Within DFT-r2SCAN, ZnBeO2 [#33] (temperature: 300) is found to have a largest principal value of the r2SCAN BTE lattice thermal conductivity tensor at 300 K of 24.21 W/(m·K), a Tr(κ_L)/3 of the isotopically pure material at 300 K (BTE, r2SCAN functional) of 24.16 W/(m·K), a four-phonon scattering fraction for heat-carrying modes at 300 K from the Boltzmann transport equation with r2SCAN of 4.0 %, a phonon MFP at 50% of cumulative κ_L at 300 K from the Boltzmann transport equation with r2SCAN of 193.1 nm, a lattice thermal conductivity κ_a at 300 K from r2SCAN BTE calculations of 20.71 W/(m·K) and a b-axis lattice thermal conductivity at 300 K from the Boltzmann transport equation with r2SCAN of 24.02 W/(m·K).

Within DFT-r2SCAN, ordered BeGe0.5Si0.5N2 [#121] (temperature: 300) is found to have a largest principal value of the r2SCAN BTE lattice thermal conductivity tensor at 300 K of 110.39 W/(m·K), a Tr(κ_L)/3 of the isotopically pure material at 300 K (BTE, r2SCAN functional) of 121.63 W/(m·K), a four-phonon scattering fraction for heat-carrying modes at 300 K from the Boltzmann transport equation with r2SCAN of 1.6 %, a phonon MFP at 50% of cumulative κ_L at 300 K from the Boltzmann transport equation with r2SCAN of 228.6 nm, a lattice thermal conductivity κ_a at 300 K from r2SCAN BTE calculations of 110.39 W/(m·K) and a b-axis lattice thermal conductivity at 300 K from the Boltzmann transport equation with r2SCAN of 110.39 W/(m·K).

Within r²SCAN+rVV10, indium(II) sulfide (InS) [#194] (temperature: 300, grain: 20) is found to have a largest principal value of the r2SCAN BTE lattice thermal conductivity tensor at 300 K of 15.42 W/(m·K), a Tr(κ_L)/3 of the isotopically pure material at 300 K (BTE, r2SCAN functional) of 11.08 W/(m·K), a four-phonon scattering fraction for heat-carrying modes at 300 K from the Boltzmann transport equation with r2SCAN of 16.8 %, a phonon MFP at 50% of cumulative κ_L at 300 K from the Boltzmann transport equation with r2SCAN of 80.4 nm, a lattice thermal conductivity κ_a at 300 K from r2SCAN BTE calculations of 15.42 W/(m·K) and a b-axis lattice thermal conductivity at 300 K from the Boltzmann transport equation with r2SCAN of 15.42 W/(m·K).

Within DFT-r2SCAN, cobaltite (cobalt arsenide sulfide) is found to have a largest principal value of the r2SCAN BTE lattice thermal conductivity tensor at 300 K of 32.02 W/(m·K).